Task: estimate the r2SCAN meta-GGA result for tetragonal CaYCu4Si4 (space group P4/mmm).
Answer: C11 209 GPa, C12 45.3 GPa, C13 76.6 GPa, C33 207 GPa, C44 80.0 GPa and C66 57.9 GPa

Q: What does r2SCAN meta-GGA give for tetragonal Ga2GeS (space group I-42d)?
A: The C11 is 97.5 GPa, the C12 is 51.4 GPa, the C13 is 45.5 GPa, the C33 is 103 GPa, the C44 is 48.6 GPa and the C66 is 53.4 GPa.

Q: What does r2SCAN meta-GGA give for hexagonal AuInO2 (space group P63/mmc)?
A: The C11 is 185 GPa, the C12 is 82.2 GPa, the C13 is 113 GPa, the C33 is 352 GPa and the C44 is 15.6 GPa.

Task: estimate the r2SCAN meta-GGA result for cubic Zr4Ru7As6 (space group Im-3m).
Answer: C11 324 GPa, C12 145 GPa and C44 98.2 GPa

Task: estimate the r2SCAN+rVV10 result for triclinic C30H22N8O2 (space group P-1).
Answer: C44 10.0 GPa, C55 8.0 GPa, C66 9.6 GPa, C14 1.0 GPa, C15 -1.6 GPa and C16 5.6 GPa

Task: estimate the r2SCAN+rVV10 and r2SCAN result for MgAl2Te2Se2 (space group C2).
Answer: C44 29.4 GPa, C55 14.8 GPa, C66 27.9 GPa, C15 -2.4 GPa, C25 -0.6 GPa and C35 1.3 GPa

Q: What does r2SCAN+rVV10 give for AgSb3 (space group R-3m)?
A: The C11 is 104 GPa, the C12 is 43.2 GPa, the C13 is 62.2 GPa, the C33 is 86.1 GPa, the C44 is 48.7 GPa and the C14 is 25.0 GPa.

Task: estimate the r2SCAN meta-GGA result for monoclinic Cu2CdGeTe2S2 (space group C2).
Answer: C11 94.0 GPa, C12 51.8 GPa, C13 39.2 GPa, C22 85.2 GPa, C23 52.6 GPa and C33 94.3 GPa

Q: What does r2SCAN meta-GGA give for monoclinic Ca5ZnO6 (space group C2/m)?
A: The C11 is 225 GPa, the C12 is 78.1 GPa, the C13 is 71.8 GPa, the C22 is 220 GPa, the C23 is 71.6 GPa and the C33 is 229 GPa.

Q: What does r2SCAN meta-GGA give for orthorhombic Ba4PdAg3 (space group Pmm2)?
A: The C11 is 41.3 GPa, the C12 is 19.4 GPa, the C13 is 17.1 GPa, the C22 is 41.6 GPa, the C23 is 20.4 GPa and the C33 is 32.1 GPa.

Task: estimate the r2SCAN+U result for monoclinic MgCo3P8O24 (space group C2).
Answer: C11 94.0 GPa, C12 39.5 GPa, C13 42.6 GPa, C22 144 GPa, C23 65.3 GPa and C33 113 GPa

Q: What does r2SCAN+rVV10 give for trigonal CuInSe2 (space group P3m1)?
A: The C11 is 89.7 GPa, the C12 is 53.5 GPa, the C13 is 35.5 GPa, the C33 is 113 GPa, the C44 is 12.3 GPa and the C14 is -0.5 GPa.

Q: What does r2SCAN meta-GGA give for MgFeCoP2 (space group I-4m2)?
A: The C11 is 314 GPa, the C12 is 113 GPa, the C13 is 90.9 GPa, the C33 is 311 GPa, the C44 is 74.7 GPa and the C66 is 125 GPa.

Q: What does r2SCAN meta-GGA give for orthorhombic Ba2SrGa2 (space group Immm) (remark: elastically unstable)?
A: The C44 is -0.8 GPa, the C55 is 21.3 GPa and the C66 is 6.5 GPa.

Q: What does r2SCAN meta-GGA give for beta-NaVO3?
A: The C11 is 71.2 GPa, the C12 is 51.2 GPa, the C13 is 13.2 GPa, the C22 is 139 GPa, the C23 is 15.9 GPa and the C33 is 33.0 GPa.

Q: What does r2SCAN meta-GGA give for CaPdGa2Si (space group Cmcm)?
A: The C44 is 28.3 GPa, the C55 is 62.5 GPa and the C66 is 36.9 GPa.

Task: estimate the r2SCAN+rVV10 result for monoclinic C6H4N2S3 (space group Cc).
Answer: C11 20.7 GPa, C12 10.0 GPa, C13 9.1 GPa, C22 17.4 GPa, C23 10.7 GPa and C33 17.5 GPa

Task: estimate the r2SCAN meta-GGA result for Ti3Ru4Zn (space group P4/mmm).
Answer: C11 406 GPa, C12 136 GPa, C13 136 GPa, C33 366 GPa, C44 85.2 GPa and C66 105 GPa

Q: What does r2SCAN meta-GGA give for tetragonal BaYAu2 (space group P4/mmm)?
A: The C11 is 83.7 GPa, the C12 is 41.4 GPa, the C13 is 41.4 GPa, the C33 is 94.7 GPa, the C44 is 16.2 GPa and the C66 is 27.9 GPa.

Task: estimate the r2SCAN+U result for trigonal CoPtIrO6 (space group P-31c).
Answer: C11 287 GPa, C12 132 GPa, C13 98.8 GPa, C33 154 GPa, C44 66.4 GPa and C15 -29.0 GPa

Q: What does r2SCAN meta-GGA give for orthorhombic CaAu2Al5 (space group Immm)?
A: The C11 is 145 GPa, the C12 is 62.9 GPa, the C13 is 47.8 GPa, the C22 is 172 GPa, the C23 is 68.4 GPa and the C33 is 171 GPa.

Task: estimate the r2SCAN meta-GGA result for monoclinic Y2Fe2B2C (space group C2/m).
Answer: C11 290 GPa, C12 69.3 GPa, C13 60.8 GPa, C22 280 GPa, C23 76.4 GPa and C33 226 GPa

Q: What does r2SCAN meta-GGA give for MgTiN2 (space group R-3m)?
A: The C11 is 500 GPa, the C12 is 107 GPa, the C13 is 75.6 GPa, the C33 is 448 GPa, the C44 is 138 GPa and the C14 is -21.7 GPa.

Q: What does r2SCAN+rVV10 give for triclinic C3H7O8Yb (space group P-1)?
A: The C24 is -3.4 GPa, the C25 is -1.6 GPa, the C26 is 2.8 GPa, the C34 is -4.3 GPa, the C35 is -6.4 GPa and the C36 is 0.2 GPa.

Task: estimate the r2SCAN meta-GGA result for orthorhombic ZrTa2Mo (space group Immm).
Answer: C11 277 GPa, C12 137 GPa, C13 118 GPa, C22 253 GPa, C23 116 GPa and C33 287 GPa

Q: What does r2SCAN meta-GGA give for orthorhombic LiBeN2H5F4 (space group Pna21)?
A: The C11 is 67.6 GPa, the C12 is 23.4 GPa, the C13 is 28.4 GPa, the C22 is 45.7 GPa, the C23 is 29.8 GPa and the C33 is 66.8 GPa.

Task: estimate the r2SCAN meta-GGA result for orthorhombic Ti2Bi3Sb (space group Fmm2).
Answer: C11 126 GPa, C12 45.3 GPa, C13 45.1 GPa, C22 151 GPa, C23 39.6 GPa and C33 146 GPa

Q: What does r2SCAN meta-GGA give for Y3BiO7 (space group P-1)?
A: The C11 is 265 GPa, the C12 is 106 GPa, the C13 is 101 GPa, the C22 is 249 GPa, the C23 is 95.6 GPa and the C33 is 246 GPa.

Task: estimate the r2SCAN+rVV10 result for triclinic C16H20Cu2MgN2O22 (space group P-1).
Answer: C44 18.8 GPa, C55 14.3 GPa, C66 11.6 GPa, C14 -1.1 GPa, C15 1.2 GPa and C16 7.5 GPa

Q: What does r2SCAN+rVV10 give for C14H18CuN4O14 (space group P-1)?
A: The C11 is 23.5 GPa, the C12 is 13.1 GPa, the C13 is 17.7 GPa, the C22 is 15.0 GPa, the C23 is 19.3 GPa and the C33 is 62.6 GPa.

Task: estimate the r2SCAN meta-GGA result for zeta-V2O5.
Answer: C11 64.1 GPa, C12 46.7 GPa, C13 25.4 GPa, C22 259 GPa, C23 65.5 GPa and C33 107 GPa

Q: What does r2SCAN meta-GGA give for orthorhombic Ir4Au2B3 (space group Amm2)?
A: The C11 is 510 GPa, the C12 is 157 GPa, the C13 is 165 GPa, the C22 is 466 GPa, the C23 is 171 GPa and the C33 is 323 GPa.